Formula, Symmetry, Functional, Result
Ir3Ni, "P-6m2, #187", r2SCAN, "ħω_p (intraband, unscreened) 6.17 eV; smallest principal value of unscreened ħω_p 4.20 eV; plasmonic figure of merit −ε′/ε″ at 633 nm 0.39; solar absorptance α_s (opaque) 26 %; light transmittance τ_v of a 10 nm layer 12 %; hyperbolic spectral bandwidth Δ(ħω) 0.00 eV"
Au2RhZn8, "C2/m, #12", r2SCAN, "ħω_p (intraband, unscreened) 6.84 eV; smallest principal value of unscreened ħω_p 6.01 eV; position of the lowest plasmon resonance 12.71 eV; plasmonic figure of merit −ε′/ε″ at 633 nm 1.0; solar absorptance α_s (opaque) 25 %; light transmittance τ_v of a 10 nm layer 30 %"
Ca2Ge3Pt, "Fmmm, #69", r2SCAN, "ħω_p (intraband, unscreened) 3.24 eV; smallest principal value of unscreened ħω_p 2.44 eV; position of the lowest plasmon resonance 14.70 eV; solar absorptance α_s (opaque) 55 %; light transmittance τ_v of a 10 nm layer 26 %; hyperbolic spectral bandwidth Δ(ħω) 0.00 eV"
MgZnGa6, P4/mmm, r2SCAN, "ħω_p (intraband, unscreened) 9.50 eV; smallest principal value of unscreened ħω_p 9.17 eV; position of the lowest plasmon resonance 13.70 eV; plasmonic figure of merit −ε′/ε″ at 633 nm 2.7; solar absorptance α_s (opaque) 9 %; light transmittance τ_v of a 10 nm layer 9 %"
BaGa4Ir, "Pmma, #51", r2SCAN, "ħω_p (intraband, unscreened) 3.71 eV; smallest principal value of unscreened ħω_p 2.96 eV; position of the lowest plasmon resonance 12.87 eV; solar absorptance α_s (opaque) 47 %; light transmittance τ_v of a 10 nm layer 24 %; hyperbolic spectral bandwidth Δ(ħω) 0.00 eV"
Al4Au4Ba, "I4/m, #87", r2SCAN, "ħω_p (intraband, unscreened) 2.91 eV; smallest principal value of unscreened ħω_p 2.66 eV; position of the lowest plasmon resonance 10.01 eV; plasmonic figure of merit −ε′/ε″ at 633 nm 0.06; solar absorptance α_s (opaque) 42 %; light transmittance τ_v of a 10 nm layer 18 %"
AgCu2Ga, "Pmmn, #59", r2SCAN, "ħω_p (intraband, unscreened) 7.78 eV; smallest principal value of unscreened ħω_p 6.85 eV; position of the lowest plasmon resonance 12.93 eV; plasmonic figure of merit −ε′/ε″ at 633 nm 2.3; solar absorptance α_s (opaque) 23 %; light transmittance τ_v of a 10 nm layer 50 %"
Au2Sn2Zn3, "P63/mmc, #194", r2SCAN, "ħω_p (intraband, unscreened) 5.75 eV; smallest principal value of unscreened ħω_p 5.64 eV; position of the lowest plasmon resonance 13.47 eV; plasmonic figure of merit −ε′/ε″ at 633 nm 0.46; solar absorptance α_s (opaque) 28 %; light transmittance τ_v of a 10 nm layer 14 %"